Computed values

## Cr1 Mn1 Rh6 (P4/mmm, tetragonal)
r²SCAN results
hull distance: 7 meV/atom
E_coh: 5.10 eV per atom
DOS at EF: 1.07 per eV per atom
bare linear specific-heat coefficient γb: 20.16 mJ/(mol K²)
ρ: 11.02 g/cm3

## Cl2 Cu1 I1 (P-1, triclinic)
r2SCAN+rVV10 results
hull distance: 34 meV/atom
E_coh: 2.62 eV per atom
DOS at EF: 0.018 per eV per atom
bare linear specific-heat coefficient γb: 0.16 mJ/(mol K²)
ρ: 3.99 g/cm3
formation energy E_f calculated with spin–orbit coupling (SOC): -0.572 eV per atom

## Ca1 Co2 Ge2 (I4/mmm, tetragonal)
r²SCAN results
hull distance: 0.0 meV/atom
E_coh: 4.26 eV per atom
DOS at EF: 0.35 per eV per atom
bare linear specific-heat coefficient γb: 4.10 mJ/(mol K²)
ρ: 6.29 g/cm3

## CaAg2PbCl8 (P2/m)
r2SCAN+rVV10 results
hull distance: 67 meV/atom
E_coh: 3.13 eV per atom
DOS at EF: 0.35 per eV per atom
bare linear specific-heat coefficient γb: 9.8 mJ/(mol K²)
ρ: 3.97 g/cm3
formation energy E_f calculated with spin–orbit coupling (SOC): -1.267 eV per atom

## La4 Te5 Y1 (I4/m, tetragonal)
r2SCAN+rVV10 results
hull distance: 13 meV/atom
E_coh: 5.15 eV per atom
DOS at EF: 0.68 per eV per atom
bare linear specific-heat coefficient γb: 16.1 mJ/(mol K²)
ρ: 6.51 g/cm3
formation energy E_f calculated with spin–orbit coupling (SOC): -1.769 eV per atom

## MgPtAl (P-62m)
r²SCAN results
hull distance: 29 meV/atom
E_coh: 4.55 eV per atom
DOS at EF: 0.33 per eV per atom
bare linear specific-heat coefficient γb: 2.34 mJ/(mol K²)
ρ: 8.14 g/cm3
formation energy E_f calculated with spin–orbit coupling (SOC): -0.870 eV per atom

## CuZn2Ga (P4/mmm)
r²SCAN results
hull distance: 97 meV/atom
E_coh: 2.41 eV per atom
DOS at EF: 0.27 per eV per atom
bare linear specific-heat coefficient γb: 2.52 mJ/(mol K²)
ρ: 7.76 g/cm3

## Ba2Ga5Ge3 (P-4m2)
r²SCAN results
hull distance: 82 meV/atom
E_coh: 3.40 eV per atom
DOS at EF: 0.25 per eV per atom
bare linear specific-heat coefficient γb: 5.9 mJ/(mol K²)
ρ: 6.09 g/cm3

## Ni4 Sc2 Si4 Y1 (Immm, orthorhombic)
r²SCAN results
hull distance: 23 meV/atom
E_coh: 5.37 eV per atom
DOS at EF: 0.38 per eV per atom
bare linear specific-heat coefficient γb: 9.8 mJ/(mol K²)
ρ: 5.43 g/cm3

## Pd1 Se1 Sn1 (Pca21, orthorhombic)
r²SCAN results
hull distance: 0.0 meV/atom
E_coh: 3.82 eV per atom
DOS at EF: 0.05 per eV per atom
bare linear specific-heat coefficient γb: 0.36 mJ/(mol K²)
ρ: 7.97 g/cm3
formation energy E_f calculated with spin–orbit coupling (SOC): -0.517 eV per atom

## Al1 Ni2 Pt1 (I-4m2, tetragonal)
r²SCAN results
hull distance: 47 meV/atom
E_coh: 5.19 eV per atom
DOS at EF: 1.16 per eV per atom
bare linear specific-heat coefficient γb: 10.96 mJ/(mol K²)
ρ: 11.36 g/cm3
formation energy E_f calculated with spin–orbit coupling (SOC): -0.539 eV per atom

## As2 Ca3 Rh2 (Pbcm, orthorhombic)
r²SCAN results
hull distance: 0.0 meV/atom
E_coh: 4.31 eV per atom
DOS at EF: 0.25 per eV per atom
bare linear specific-heat coefficient γb: 4.06 mJ/(mol K²)
ρ: 5.37 g/cm3

## Ba2Pd3Sn5 (Ibam)
r²SCAN results
hull distance: 3 meV/atom
E_coh: 3.98 eV per atom
DOS at EF: 0.38 per eV per atom
bare linear specific-heat coefficient γb: 8.9 mJ/(mol K²)
ρ: 7.72 g/cm3
formation energy E_f calculated with spin–orbit coupling (SOC): -0.708 eV per atom

## MgPdTe (F-43m)
r²SCAN results
hull distance: 38 meV/atom
E_coh: 3.44 eV per atom
DOS at EF: 0.03 per eV per atom
bare linear specific-heat coefficient γb: 0.24 mJ/(mol K²)
ρ: 6.67 g/cm3
formation energy E_f calculated with spin–orbit coupling (SOC): -0.736 eV per atom

## Ti4Rh7Ge6 (Im-3m)
r²SCAN results
hull distance: 39 meV/atom
E_coh: 5.44 eV per atom
DOS at EF: 0.33 per eV per atom
bare linear specific-heat coefficient γb: 13.1 mJ/(mol K²)
ρ: 8.84 g/cm3

## Ag1 Au3 La2 Sn4 (P-4m2, tetragonal)
r²SCAN results
hull distance: 1 meV/atom
E_coh: 4.03 eV per atom
DOS at EF: 0.41 per eV per atom
bare linear specific-heat coefficient γb: 9.5 mJ/(mol K²)
ρ: 9.85 g/cm3
formation energy E_f calculated with spin–orbit coupling (SOC): -0.635 eV per atom

## Au1 Mn1 Ti2 (P4/mmm, tetragonal)
r²SCAN results
hull distance: 48 meV/atom
E_coh: 4.31 eV per atom
DOS at EF: 0.60 per eV per atom
bare linear specific-heat coefficient γb: 5.64 mJ/(mol K²)
ρ: 8.89 g/cm3
formation energy E_f calculated with spin–orbit coupling (SOC): -0.320 eV per atom

## Ca1 Mg4 Pt2 Sr1 (Amm2, orthorhombic)
r²SCAN results
hull distance: 10 meV/atom
E_coh: 3.41 eV per atom
DOS at EF: 0.56 per eV per atom
bare linear specific-heat coefficient γb: 10.56 mJ/(mol K²)
ρ: 5.37 g/cm3
formation energy E_f calculated with spin–orbit coupling (SOC): -0.632 eV per atom

## C1 Cu2 La6 (P21/c, monoclinic)
r²SCAN results
hull distance: 26 meV/atom
E_coh: 4.46 eV per atom
DOS at EF: 0.86 per eV per atom
bare linear specific-heat coefficient γb: 18.27 mJ/(mol K²)
ρ: 6.23 g/cm3

## Cr1 Ni2 (I4/mmm, tetragonal)
r²SCAN results
hull distance: 10 meV/atom
E_coh: 4.25 eV per atom
DOS at EF: 0.74 per eV per atom
bare linear specific-heat coefficient γb: 5.25 mJ/(mol K²)
ρ: 8.39 g/cm3

## Hf1 Nb1 P1 (Pnma, orthorhombic)
r²SCAN results
hull distance: 0.0 meV/atom
E_coh: 6.52 eV per atom
DOS at EF: 0.45 per eV per atom
bare linear specific-heat coefficient γb: 3.18 mJ/(mol K²)
ρ: 10 g/cm3
formation energy E_f calculated with spin–orbit coupling (SOC): -1.130 eV per atom

## Cu1 Ni7 Rh2 (P-1, triclinic)
r²SCAN results
hull distance: 23 meV/atom
E_coh: 4.71 eV per atom
DOS at EF: 0.90 per eV per atom
bare linear specific-heat coefficient γb: 21.1 mJ/(mol K²)
ρ: 9.90 g/cm3

## Au1 C1 Mn1 Y2 (P4/mmm, tetragonal)
r²SCAN results
hull distance: 0.0 meV/atom
E_coh: 5.12 eV per atom
DOS at EF: 0.37 per eV per atom
bare linear specific-heat coefficient γb: 4.40 mJ/(mol K²)
ρ: 7.68 g/cm3
formation energy E_f calculated with spin–orbit coupling (SOC): -0.635 eV per atom

## Ti3MnRh2 (P4/mmm)
r²SCAN results
hull distance: 17 meV/atom
E_coh: 5.34 eV per atom
DOS at EF: 0.63 per eV per atom
bare linear specific-heat coefficient γb: 8.94 mJ/(mol K²)
ρ: 7.94 g/cm3